Simulation summary

[r2SCAN+SOC] Zn2Sn3O8 (C2/m), holes: Seebeck coefficient at 600 K and a carrier concentration of 1e+18 cm⁻³ = 807 uV/K, Seebeck coefficient at 600 K and a carrier concentration of 1e+19 cm⁻³ = 609 uV/K, Seebeck coefficient at 600 K and a carrier concentration of 1e+20 cm⁻³ = 411 uV/K, Seebeck coefficient at 600 K and a carrier concentration of 1e+21 cm⁻³ = 218 uV/K
[r2SCAN+SOC] tetragonal ZnBeS2 (P-4m2), electron transport: Seebeck coefficient at 600 K and a carrier concentration of 1e+18 cm⁻³ = -576 uV/K, Seebeck coefficient at 600 K and a carrier concentration of 1e+19 cm⁻³ = -380 uV/K, Seebeck coefficient at 600 K and a carrier concentration of 1e+20 cm⁻³ = -198 uV/K, Seebeck coefficient at 600 K and a carrier concentration of 1e+21 cm⁻³ = -72 uV/K
[r2SCAN+SOC] monoclinic Ge2OF5 (C2/m), electron transport: Seebeck coefficient at 600 K and a carrier concentration of 1e+18 cm⁻³ = -515 uV/K, Seebeck coefficient at 600 K and a carrier concentration of 1e+19 cm⁻³ = -319 uV/K, Seebeck coefficient at 600 K and a carrier concentration of 1e+20 cm⁻³ = -140 uV/K
[HSE06+SOC] sulphohalite (Na6(SO4)2ClF), hole carriers (remark: The holes are so heavy that they may hop rather than move in bands, which the calculation assumes): Seebeck coefficient at 600 K and a carrier concentration of 1e+18 cm⁻³ = 930 uV/K, Seebeck coefficient at 600 K and a carrier concentration of 1e+19 cm⁻³ = 732 uV/K, Seebeck coefficient at 600 K and a carrier concentration of 1e+20 cm⁻³ = 533 uV/K, Seebeck coefficient at 600 K and a carrier concentration of 1e+21 cm⁻³ = 332 uV/K
[HSE06+SOC] Mg3CdTe4 (P-43m), holes: Seebeck coefficient at 600 K and a carrier concentration of 1e+18 cm⁻³ = 621 uV/K, Seebeck coefficient at 600 K and a carrier concentration of 1e+19 cm⁻³ = 424 uV/K, Seebeck coefficient at 600 K and a carrier concentration of 1e+20 cm⁻³ = 233 uV/K, Seebeck coefficient at 600 K and a carrier concentration of 1e+21 cm⁻³ = 89 uV/K
[r2SCAN+SOC] cubic TaMnFeGe (F-43m), hole carriers (remark: The undoped crystal's own electrons and holes change the coefficient by 10 μV/K or more up to 10¹⁸ per cm³ at 600 K and up to 10¹⁹ at 900 K, and the second set's often at heavier doping and lower temperature too. Those values hang on the gap, and on giving electrons and holes the same relaxation time. HSE06 gives these bands a gap of 1.21 eV): Seebeck coefficient at 600 K and a carrier concentration of 1e+18 cm⁻³ = 405 uV/K, Seebeck coefficient at 600 K and a carrier concentration of 1e+19 cm⁻³ = 412 uV/K, Seebeck coefficient at 600 K and a carrier concentration of 1e+20 cm⁻³ = 234 uV/K, Seebeck coefficient at 600 K and a carrier concentration of 1e+21 cm⁻³ = 101 uV/K
[HSE06+SOC] rhombohedral Nb2O3 (diniobium trioxide) (R-3), electron transport (remark: The electrons are so heavy that they may hop rather than move in bands, which the calculation assumes): Seebeck coefficient at 600 K and a carrier concentration of 1e+18 cm⁻³ = 306 uV/K, Seebeck coefficient at 600 K and a carrier concentration of 1e+19 cm⁻³ = -8 uV/K, Seebeck coefficient at 600 K and a carrier concentration of 1e+20 cm⁻³ = -408 uV/K, Seebeck coefficient at 600 K and a carrier concentration of 1e+21 cm⁻³ = -227 uV/K
[HSE06+SOC] tetragonal Ga2TeS4 (I4/m), hole carriers: Seebeck coefficient at 600 K and a carrier concentration of 1e+18 cm⁻³ = 654 uV/K, Seebeck coefficient at 600 K and a carrier concentration of 1e+19 cm⁻³ = 456 uV/K, Seebeck coefficient at 600 K and a carrier concentration of 1e+20 cm⁻³ = 264 uV/K, Seebeck coefficient at 600 K and a carrier concentration of 1e+21 cm⁻³ = 113 uV/K
[r2SCAN+SOC] monoclinic Ba5Bi2O2 (C2/m), electron transport (remark: The undoped crystal's own electrons and holes change the coefficient by 10 μV/K or more up to 10¹⁸ per cm³ at 900 K, and the second set's often at heavier doping and lower temperature too. Those values hang on the gap, and on giving electrons and holes the same relaxation time. r2SCAN usually makes a gap too narrow. HSE06 gives these bands a gap of 1.11 eV): Seebeck coefficient at 600 K and a carrier concentration of 1e+18 cm⁻³ = -632 uV/K, Seebeck coefficient at 600 K and a carrier concentration of 1e+19 cm⁻³ = -435 uV/K, Seebeck coefficient at 600 K and a carrier concentration of 1e+20 cm⁻³ = -244 uV/K, Seebeck coefficient at 600 K and a carrier concentration of 1e+21 cm⁻³ = -101 uV/K
[HSE06+SOC] SrAuScSe3 (P21/m), electrons: Seebeck coefficient at 600 K and a carrier concentration of 1e+18 cm⁻³ = -439 uV/K, Seebeck coefficient at 600 K and a carrier concentration of 1e+19 cm⁻³ = -318 uV/K, Seebeck coefficient at 600 K and a carrier concentration of 1e+20 cm⁻³ = -141 uV/K
[r2SCAN+SOC] tetragonal BaCaSi (P4/nmm), electron transport (remark: The undoped crystal's own electrons and holes change the coefficient by 10 μV/K or more up to 10¹⁸ per cm³ at 300 K, up to 10¹⁹ at 600 K and up to 10¹⁹ at 900 K, and the second set's often at heavier doping and lower temperature too. Those values hang on the gap, and on giving electrons and holes the same relaxation time. r2SCAN usually makes a gap too narrow. HSE06 gives these bands a gap of 0.44 eV): Seebeck coefficient at 600 K and a carrier concentration of 1e+18 cm⁻³ = -155 uV/K, Seebeck coefficient at 600 K and a carrier concentration of 1e+19 cm⁻³ = -187 uV/K, Seebeck coefficient at 600 K and a carrier concentration of 1e+20 cm⁻³ = -94 uV/K
[HSE06+SOC] rhombohedral CdAlBiTe (R3m), electron transport: Seebeck coefficient at 600 K and a carrier concentration of 1e+18 cm⁻³ = -115 uV/K, Seebeck coefficient at 600 K and a carrier concentration of 1e+19 cm⁻³ = -69 uV/K